{"formula": "MnCoPd6", "sg": "P4/mmm", "case": "neutral Pd vacancy (next to 4 Mn and 8 Pd), 32-atom cell", "xc": "GGA-PBEsol", "density of states N(E) averaged over approximately E_F ± 0.4 eV [states/eV per atom]": 1.122, "spin polarization P close to the Fermi level [%]": -34.49, "net spin magnetisation per cell [μ_B]": 30.73, "highest spin magnetic moment among all atomic sites [μ_B]": 3.958}
{"formula": "V10CuAu", "sg": "C2/m", "case": "+1.5% shear strain between [010] and [100]", "xc": "WC", "density of states N(E) averaged over approximately E_F ± 0.4 eV [states/eV per atom]": 1.095}